Task: estimate the DFT-r2SCAN result for CsCu2S2 [I4/mmm].
Answer: conventional cell volume (Z = 2) 217.2 Å³

Task: estimate the DFT-PBE result for ordered Ru3Ge0.5Si0.5 [P4/mmm].
Answer: unit cell volume (8 atoms) 110.5 Å³

Task: estimate the DFT-r2SCAN result for La2SbS5 [Pbam].
Answer: unit-cell volume (16 atoms) 368.2 Å³

Q: What does DFT-PBEsol give for In4Al2P3Sb2As [R3]?
A: The conventional cell volume (hexagonal axes) is 963.2 Å³ and the number of formula units Z is 3.

Task: estimate the DFT-r2SCAN result for Pd7In [I4/mmm].
Answer: unit-cell volume (Z = 2) 247.8 Å³

Task: estimate the DFT (LDA) result for CoAg4 [P-1].
Answer: conventional cell volume 75.17 Å³ and number of atoms in the cell 5

Q: What does MACE-MPA-0 (machine-learned potential) give for MoRu2Zn [Fm-3m]?
A: The unit-cell volume is 229.5 Å³ and the number of atoms in the cell is 16.

Task: estimate the r2SCAN+SOC result for Zr2Si [I4/mmm].
Answer: unit-cell volume (12 atoms) 234.0 Å³

Task: estimate the r2SCAN+rVV10 result for Hg5BeSe2Te4 [P3m1].
Answer: unit cell volume (12 atoms) 368.7 Å³

Q: What does DFT-r2SCAN give for Mn2FeAs [Cmcm]?
A: The unit cell volume (Z = 4) is 226.2 Å³.

Task: estimate the vdW-DF-cx result for Sc2Al [P63/mmc].
Answer: volume of the unit cell (Z = 2) 125.7 Å³

Task: estimate the r2SCAN+D3 result for CsTmZnTe3 [Cmcm].
Answer: unit-cell volume (24 atoms) 840.7 Å³

Task: estimate the SCAN+rVV10 result for W2NbS5Te [P3m1].
Answer: unit cell volume 176.2 Å³ and number of formula units Z 1

Task: estimate the DFT-HSE06 result for ZrSi2 [Cmcm].
Answer: conventional cell volume (12 atoms) 198.2 Å³ and volume per atom 16.52 Å³

Task: estimate the PET-OMAD-S (machine-learned potential) result for fcc rhodium.
Answer: cell volume V (4 atoms) 53.91 Å³

Q: What does DFT-r2SCAN give for Ca3Ag2Ga7 [R-3m]?
A: The cell volume (hexagonal axes, 36 atoms) is 708.8 Å³ and the volume per atom is 19.69 Å³.